Simulation summary

Cr1 N16 Ti7 Zn8 (#1)
functional: r²SCAN
cell volume (32 atoms): 380.2 Å³

ordered InP₀.₅Sb₀.₅ (#31)
functional: PET-MAD-S 1.6 (machine-learned potential)
volume of the unit cell: 239.6 Å³
number of atoms in the cell: 8
volume per atom: 29.95 Å³

ordered Mg₀.₉₃₇₅Zn₀.₀₆₂₅S (#217)
functional: r²SCAN
conventional cell volume: 1439 Å³
number of atoms in the cell: 64
volume per atom: 22.48 Å³

Pd1 Sn4 (#68)
functional: GGA-PBE
unit-cell volume: 509.9 Å³
number of formula units Z: 4
volume per atom: 25.49 Å³

B6 Ta2 V1 (#191)
functional: GGA-PBEsol
volume of the conventional unit cell (9 atoms): 77.76 Å³

Al2 Au3 Cu1 (#31)
functional: LDA
conventional cell volume (Z = 2): 177.7 Å³
volume per atom: 14.81 Å³

Br1 La4 O2 Os2 Sb1 Si2 (#129)
functional: r2SCAN+rVV10
unit cell volume: 512.9 Å³
number of atoms in the cell: 24

Ir1 Mg1 Sc2 (#123)
functional: GGA-PBEsol
volume of the unit cell (4 atoms): 79.76 Å³

Al1 Ga2 Sb3 (#22)
functional: PET-MAD-S 1.6 (machine-learned potential)
unit cell volume (24 atoms): 562.2 Å³

C1 Si1 Sn2 (#8)
functional: r²SCAN
unit cell volume: 332.1 Å³
number of formula units Z: 4
volume per atom: 20.75 Å³

Sc2InYN4 (Cmmm)
functional: TM
cell volume (Z = 2): 201.3 Å³

galena (PbS) (Fm-3m)
functional: PET-OMat-S (machine-learned potential)
unit cell volume: 216.4 Å³
number of formula units Z: 4